Calculated properties

DFT (r2SCAN) run on trigonal Ir2NiSi6 (P-3m1) finished: heat of formation = -0.48 eV atom⁻¹
DFT (r2SCAN) run on orthorhombic Pt2CuSn (Pmmn) finished: heat of formation = -0.35 eV atom⁻¹
DFT (r2SCAN) run on orthorhombic LaNiAl4 (Pmma) finished: heat of formation = -0.51 eV atom⁻¹
r2SCAN+rVV10 run on triclinic ordered Rb2Ge0.5Si0.5Te3 (P1) finished: heat of formation = -0.77 eV atom⁻¹
MACE-MPA-0+D3(BJ) (machine-learned potential) run on rhombohedral HgIn4As4Te (R3m) finished: heat of formation = -0.15 eV atom⁻¹
r2SCAN+U run on monoclinic NiPd2O3 (Pm) finished: heat of formation = -0.76 eV atom⁻¹
DFT (r2SCAN) run on tetragonal ScCu2 (I4/mmm) finished: heat of formation = -0.24 eV atom⁻¹
r2SCAN+D4+SOC run on Fr2NaInF6 (Fm-3m) finished: heat of formation = -3.00 eV atom⁻¹